| crystal | symmetry | method | result |
|---|---|---|---|
| FeNiP6 | #12 | DFT (r2SCAN) | ratio of absorption cross-section to particle volume for a small sphere suspended in water at wavelengths of 400 to 700 nm 5.8 μm²/μm³; ratio of absorption cross-section to particle volume for a small sphere suspended in water at wavelengths of 700 to 1350 nm 1.2 μm²/μm³ |
| La2PtSi3 | #69 | DFT (r2SCAN) | mean La Bader volume 22.0 Å³; mean Pt Bader volume 27.4 Å³; mean Si Bader volume 20.3 Å³ |